{"formula": "hexagonal Cs5Tl9", "sg": "P-62m", "xc": "r2SCAN meta-GGA", "volume [A^3/atom]": 43.1}
{"formula": "CaB4O7", "sg": "Pmn21", "case": "B vacancy, site 4b at 0.25 0.82 0.02, in the growth that favours it most", "xc": "r2SCAN with HSE06 band edges", "remark": "further charges may be stable", "formation energy at the VBM for charge state +3 [eV]": 2.13, "formation energy at the VBM for charge state +2 [eV]": 2.44, "formation energy at the VBM for charge state +1 [eV]": 3.41, "formation energy at the VBM for charge state 0 [eV]": 5.29, "formation energy at the VBM for charge state -1 [eV]": 6.98, "formation energy at the VBM for charge state -2 [eV]": 8.97}
{"formula": "tetragonal Zr2AgAl", "sg": "P4/mmm", "xc": "r2SCAN meta-GGA", "a [Å]": 3.055, "lattice constant c [Å]": 8.294, "ρ [g/cm^3]": 6.806, "mean nearest-neighbor separation [Å]": 2.978}
{"formula": "amorphous B53Mg47 oxide", "xc": "r2SCAN+rVV10", "remark": "a learned potential made the glass", "mean Born charge of B [e]": 2.08, "mean Born charge of Mg [e]": 2.05, "mean Born charge of O [e]": -1.63}
{"formula": "triclinic Re2SeS3", "sg": "P-1", "xc": "r2SCAN+rVV10 shifted to the HSE06 gap", "refractive index n for 589 nm light polarised almost normal to the a–b plane": 3.09, "refractive index at 589 nm for light polarized at 31° to b": 4.30, "refractive index at 589 nm in a direction 3° from the a axis": 4.68}
{"formula": "orthorhombic AuZrTe2", "sg": "Amm2", "xc": "r2SCAN+rVV10", "N(E_F) including spin-orbit coupling [per eV per atom]": 0.32}
{"formula": "tetragonal La5AlSn2", "sg": "I4/mcm", "xc": "r2SCAN meta-GGA", "unscreened plasma frequency [eV]": 1.53, "root mean square (RMS) electron velocity on the Fermi surface [×10⁵ m/s]": 2.07, "ρ_0 × λ [×10⁻¹⁶ Ω m²]": 47.6, "ħω_p,min [eV]": 1.48, "highest plasma frequency ω_p in any direction [eV]": 1.56, "resistivity–mean free path product along the best axis [×10⁻¹⁶ Ω m²]": 46.2}
{"formula": "monoclinic trilithium tantalate", "sg": "P2/c", "case": "neutral Ta monovacancy, Wyckoff position 4g (0.3, 0.38, 0.42), Ta-rich limit", "xc": "r2SCAN meta-GGA", "E_form [eV]": 14.62}
{"formula": "P-3m1 HfTe2(0001) on Pm-3m TiRe(111)", "xc": "r2SCAN+rVV10", "shortest interfacial contact distance [Å]": 2.57, "work function difference (HfTe2 minus TiRe) [eV]": 0.34}
{"formula": "cubic PbZr3O4F6", "sg": "Fm-3m", "case": "temperature: 600 K", "xc": "r2SCAN meta-GGA", "phonon frequency below which 50% of the heat is carried [1/cm]": 102, "phonon frequency below which 90% of the heat is carried [1/cm]": 293}
{"formula": "silicon magnesium titanium oxide glass (Mg/(Si+Mg+Ti) = 0.17, Ti/(Si+Mg+Ti) = 0.07)", "xc": "r2SCAN meta-GGA", "remark": "a learned potential made the glass", "energy of formation [eV per atom]": -2.923}
{"formula": "tetragonal Rb2HfBrI5", "sg": "I4mm", "xc": "PET-MAD-S 1.6 (machine-learned potential)", "formation enthalpy [eV per atom]": -1.63}
{"formula": "trigonal Cs2Gd2Se3S", "sg": "P3m1", "xc": "r2SCAN+rVV10", "conduction-band density-of-states effective mass [m0]": 0.98, "CB effective density of states at 300 K [cm^-3]": 2.4e+19, "CB1–CB2 separation within the CBM spin channel [eV]": 0.00, "hole effective mass [m0]": 1.0, "hole density-of-states effective mass [m0]": 2.1, "effective density of states in the valence band at 300 K [cm^-3]": 7.7e+19}
{"formula": "monoclinic K2MgBr6", "sg": "C2/m", "xc": "r2SCAN+rVV10", "mean net atomic charge of K from Bader analysis [e]": 0.85, "mean net atomic charge of Mg from Bader analysis [e]": 1.71, "mean net atomic charge of Br from Bader analysis [e]": -0.57}
{"formula": "CaAgCl4", "sg": "I41md", "xc": "HSE06 hybrid DFT", "calculated VBM–CBM gap [eV]": 1.33}
{"formula": "monoclinic YScBr6", "sg": "C2", "xc": "r2SCAN+rVV10 shifted to the HSE06 gap", "refractive index n for 589 nm light polarised almost normal to the a–b plane": 1.94, "refractive index at 589 nm in a direction 3° from the a axis": 1.98, "refractive index along the b axis at 589 nm": 1.98}
{"formula": "Li2Th(AsO4)2", "sg": "P21/c", "xc": "r2SCAN shifted to the HSE06 gap", "photon energy at which the direct absorption coefficient reaches 1 μm⁻¹ [eV]": 6.46, "calculated offset of the absorption onset above the band gap [eV]": 0.21, "photon energy at which the direct absorption coefficient reaches 10 μm⁻¹ [eV]": 6.90, "absorption coefficient at 589 nm from direct transitions [per μm]": 0.00, "ideal PCE at 0.5 μm absorber thickness (direct transitions only) [%]": 0.0}
{"formula": "Li2CePaTe4", "sg": "P2/m", "xc": "r2SCAN+rVV10", "magnetisation μ_0M [T]": 0.001, "spin polarisation P(E_F) [%]": 1}
{"formula": "orthorhombic Sc37Si30S7", "sg": "Immm", "xc": "r2SCAN meta-GGA", "net magnetic moment μ [μB/atom]": 0.00}
{"formula": "D1a WNi4", "case": "temperature: 600 K", "xc": "r2SCAN meta-GGA", "phonon frequency below which 50% of the heat is carried [1/cm]": 100, "phonon frequency below which 90% of the heat is carried [1/cm]": 215}
{"formula": "trigonal lithium hexafluorogermanate", "sg": "P321", "xc": "HSE06 hybrid DFT", "calculated lowest direct bandgap [eV]": 9.10, "calculated band gap including spin-orbit coupling [eV]": 9.09}
{"formula": "monoclinic KLiAgBr3", "sg": "P2_1/m", "xc": "r2SCAN+rVV10", "Li–Br nearest-neighbor distance [Å]": 2.52, "Ag–Br nearest-neighbor distance [Å]": 2.76, "K–Br nearest-neighbor distance [Å]": 3.25}
{"formula": "CrB-type vanadium monoboride", "xc": "r2SCAN + spin-orbit coupling", "remark": "The undoped crystal's own electrons and holes change the coefficient by 10 μV/K or more up to 10²¹ per cm³ at 300 K, up to 10²¹ at 600 K and up to 10²¹ at 900 K, and the second set's often at heavier doping and lower temperature too. Those values, of which some even have their sign reversed, hang on the overlap, and on giving electrons and holes the same relaxation time. r2SCAN can close a real gap. HSE06 gives these bands no gap", "intrinsic carrier concentration n_i at T = 300 K [cm^-3]": 3.5e+21, "intrinsic carrier concentration n_i at T = 600 K [cm^-3]": 3.6e+21, "intrinsic carrier concentration n_i at T = 900 K [cm^-3]": 3.8e+21}
{"formula": "SrBi2Mo4O16", "sg": "C2/c", "xc": "r2SCAN meta-GGA", "calculated lowest direct bandgap [eV]": 3.16, "calculated band gap including spin-orbit coupling [eV]": 2.93}
{"formula": "CuAu3Ga2", "sg": "Pmmn", "xc": "r2SCAN meta-GGA", "unscreened Drude ħω_p [eV]": 6.32, "smallest principal value of unscreened ħω_p [eV]": 6.13, "lowest plasmon excitation energy [eV]": 11.03, "plasmonic figure of merit −ε′/ε″ at 633 nm": 0.94, "solar absorptance at zero transmittance [%]": 26, "luminous transmittance T_lum for a 10 nm thin film [%]": 24}
{"formula": "hexagonal La2O3", "sg": "P-3m1", "case": "Ge on La's site next to Si on La's site", "xc": "HSE06 hybrid DFT", "complex binding energy for (Ge_La-Si_La)^{2+} from Ge_La^{1+} + Si_La^{1+} (positive = bound) [eV]": -0.13, "complex binding energy for (Ge_La-Si_La)^{0} from Ge_La^{1-} + Si_La^{1+} (positive = bound) [eV]": 0.64, "complex binding energy for (Ge_La-Si_La)^{2-} from Ge_La^{3-} + Si_La^{1+} (positive = bound) [eV]": 0.67}
{"formula": "hexagonal InAl2C", "sg": "P6_3/mmc", "case": "P = 6 GPa", "xc": "OFR2", "D(E) averaged from about 0.2 eV below to about 0.2 eV above E_F [states/eV per atom]": 0.130}
{"formula": "trigonal RbZnSbBr6", "sg": "P312", "xc": "r2SCAN+rVV10", "magnitude of the Zn quadrupole coupling constant [MHz]": 0.888, "highest-frequency Zn NQR line [MHz]": 0.266, "V_zz(Sb) [×10²¹ V/m²]": -0.29, "η of the EFG at Sb": 0.00, "magnitude of the Sb quadrupole coupling constant [MHz]": 3.77, "highest-frequency Sb NQR line [MHz]": 1.13}
{"formula": "triclinic C7H14MnO12", "sg": "P-1", "xc": "r2SCAN+U+rVV10", "mean Mn spin magnetic moment including the spin polarization it induces [μB]": 5}
{"formula": "monoclinic La8FeIn2", "sg": "C2/m", "xc": "r2SCAN meta-GGA", "V_zz(Fe) [×10²¹ V/m²]": 6.66, "η of the EFG at Fe": 0.21, "V_zz(In) [×10²¹ V/m²]": 5.20, "η of the EFG at In": 0.84, "magnitude of the In quadrupole coupling constant [MHz]": 97.1, "highest-frequency In NQR line [MHz]": 15.2}
{"formula": "Ca2AuZn3Al4", "sg": "P-4m2", "xc": "r2SCAN meta-GGA", "Re(ε) at 633 nm": -2.1, "ε″(633 nm)": 18}
{"formula": "tetragonal Mg2Rh5GeSi2", "sg": "P4/mbm", "xc": "r2SCAN meta-GGA", "worst-axis resistivity scaling figure of merit ρ_0 × λ [×10⁻¹⁶ Ω m²]": 48.8}